Calculated properties

| compound | space group | case | theory | result |
|---|---|---|---|---|
| Ba₂CaGa₂P₄ | C2/m | electron transport | HSE06 + SOC | Seebeck coefficient at 600 K (doping 1e+18 per cm³) -536 μV/K; Seebeck coefficient at 600 K (doping 1e+19 per cm³) -342 μV/K; Seebeck coefficient at 600 K (doping 1e+20 per cm³) -172 μV/K; Seebeck coefficient at 600 K (doping 1e+21 per cm³) -27 μV/K |
| Zr4VNi4P4 | I4/m | - | r²SCAN | colour CIELAB (L*) 72; colour CIELAB (a*) 2; colour CIELAB (b*) -1; colour CIELAB (C*) 2 |
| CaScAlSiO6 | P21/c | at 600 K | r²SCAN | lattice thermal conductivity (a) 3.9 W/(m K); lattice thermal conductivity (b) 2.9 W/(m K); lattice thermal conductivity (c) 3.0 W/(m K) |
| Ca₂Ge₃Pt₄Ti | P4̄m2 | - | r²SCAN | absorption of a small sphere in water (400 to 700 nm) 18 μm²/μm³; absorption of a small sphere in water (700 to 1350 nm) 6.9 μm²/μm³ |
| Ca₃LaO₆Rh | R3̄c | - | r²SCAN | mean Bader basin volume (Ca) 11.8 Å³; mean Bader basin volume (La) 18.4 Å³; mean Bader basin volume (Rh) 11.2 Å³; mean Bader basin volume (O) 13.5 Å³ |
| CTa | I4₁md | - | r²SCAN | net magnetic moment 0.00 μB per atom |
| La5MgZn6 | Immm | - | r²SCAN | field gradient Vzz (Mg) 0.12 ×10²¹ V/m²; field gradient's asymmetry (Mg) 0.81; quadrupole coupling size (Mg) 0.594 MHz; highest NQR line (Mg) 0.162 MHz |
| BiBr₆Cs₃ | P4₂/m | - | r2SCAN+rVV10 | mean Bader basin volume (Cs) 38.2 Å³; mean Bader basin volume (Bi) 21.6 Å³; mean Bader basin volume (Br) 40.7 Å³ |
| anti-K2NiF4-type Br₂K₄O | - | - | r2SCAN+rVV10 | formation energy -1.66 eV per atom |
| BGe₃Ta₅ | P6₃/mcm | neutral interstitial C atom, 36-site supercell, all Δμ = 0 relative to the elemental phases | MACE-MPA-0 (machine-learned potential) | formation energy 2.19 eV |
| As₄CdIn₄S | R3m | interstitial H atom, at the defect's most favorable μ limit | r2SCAN+rVV10 with HSE06 band edges | formation energy with Fermi level in mid gap 1.25 eV |
| AsSbTe₃ | C2/m | temperature: 600, bands: hse06, carriers: electrons, doping: 19 | strained cells' levels (r2SCAN, without spin-orbit coupling) | electrons' deformation potential 2.4 eV |
| CrP₂Se₇Tl | C2 | - | r2SCAN+rVV10 | formation energy -0.34 eV per atom |
| As₄Fe₂Hf₂Pd₂Ti | Pm | - | r²SCAN | plasma frequency 1.26 eV; rms Fermi velocity 2.56 ×10⁵ m/s; resistivity times mean free path 82.8 ×10⁻¹⁶ Ω m²; lowest plasma frequency 0.76 eV; highest plasma frequency 1.54 eV; resistivity times mean free path along best axis 56.5 ×10⁻¹⁶ Ω m² |
| Ag4Zn4Ga | I4/mmm | - | r²SCAN | permittivity at 633 nm (ε1) -22; permittivity at 633 nm (ε2) 17 |
| La₃SbSe₂ | Immm | - | HSE06 | calculated band gap with spin-orbit coupling 0.00 eV |
| bismuth telluride (0001)/zirconium disulfide (0001) heterostructure | - | - | r2SCAN+rVV10 with HSE06 band edges | valence offset (film less substrate) 1.08 eV |
| CaSn2O4 | Imma | - | r²SCAN | mean electron effective mass 0.59 electron masses |
| ZnTe | F-43m | - | r2SCAN+rVV10 | electrons per atom (filled shells, Zn 3d) 10; band centre from the valence band top (filled shells, Zn 3d) -6.93 eV; electrons per atom (filled shells, Te 5s) 1.9; band centre from the valence band top (filled shells, Te 5s) -11.21 eV; electrons per atom (filled shells, Te 5p) 5.1; band centre from the valence band top (filled shells, Te 5p) -2.49 eV |
| Ru₂TaZn | Fm3̄m | - | r²SCAN | states at the Fermi level per eV per atom of its element (Ta 5d) 0.44; states at the Fermi level per eV per atom of its element (Ru 4d) 1.11; states at the Fermi level per eV per atom of its element (Zn 3d) 0.034 |
| CeV2Al20 | Fd-3m | - | r²SCAN | permittivity at 633 nm (ε1) -14; permittivity at 633 nm (ε2) 24 |
| Ca₅N₈Pa₃ | R3̄m | - | r²SCAN | net spin moment (with spin-orbit coupling) 0.45 μB per formula unit |
| LaCuSnS3 | Pnma | - | r²SCAN | nearest neighbours (Cu–S) 2.28 Å; nearest neighbours (Sn–S) 2.71 Å; nearest neighbours (La–S) 2.83 Å |
| B20 RuGe | P213 | +1.5% uniaxial strain along [001], other dimensions held | LDA | energy relative to the unstrained cell 2.569 meV/atom; uniaxial stress, positive in tension 3.930 GPa |
| InNaS₂ | R3̄m | - | HSE06 | calculated least direct gap 3.03 eV |
| Y3SiN | Cmcm | - | r²SCAN | elastic constant (C11) 143 GPa; elastic constant (C12) 65.0 GPa; elastic constant (C13) 69.4 GPa; elastic constant (C22) 150 GPa; elastic constant (C23) 59.2 GPa; elastic constant (C33) 185 GPa |
| Sr2MgNi3Ge4 | P-4m2 | - | r²SCAN | unscreened plasma energy of free electrons 4.43 eV; least unscreened plasma energy over polarisations 3.34 eV; lowest plasmon 14.27 eV; plasmonic quality −ε1/ε2 at 633 nm 0.59; sunlight absorbed by an opaque piece 40 %; daylight through a 10 nm film 45 % |
| BaS₄Sn₃ | Pm | (111̄)-oriented surface | r²SCAN | surface energy 0.29 J/m² |
| Ge₃Mn₂O₈ | C2/m | - | r2SCAN+U+rVV10 | calculated band gap 2.26 eV |
| CdO₂Zn | Pna2₁ | Cd monovacancy, at the defect's most favorable μ limit | r2SCAN with HSE06 band edges | formation energy with Fermi level at valence band top (charge +4) 4.09 eV; formation energy with Fermi level at valence band top (charge +2) 3.60 eV; formation energy with Fermi level at valence band top (charge +1) 3.59 eV; formation energy with Fermi level at valence band top (charge -1) 4.83 eV; formation energy with Fermi level at valence band top (charge -2) 5.89 eV |
| Ca2Ni3IrAs4 | P-4m2 | - | r²SCAN | field gradient Vzz (Ca) 0.27 ×10²¹ V/m²; field gradient's asymmetry (Ca) 0.96; quadrupole coupling size (Ca) 0.271 MHz; highest NQR line (Ca) 0.052 MHz |
| BiLa₃Ru | P6₃/mmc | - | r2SCAN+rVV10 | elastic constant (C11) 64.5 GPa; elastic constant (C12) 31.9 GPa; elastic constant (C13) 26.7 GPa; elastic constant (C33) 105 GPa; elastic constant (C44) 19.7 GPa |